Calculated properties

With DFT-r2SCAN, we obtain for Ni11Ge2BTe3 (space group Amm2) a conventional cell volume (Z = 2) of 513.4 Å³ and a volume per atom of 15.10 Å³.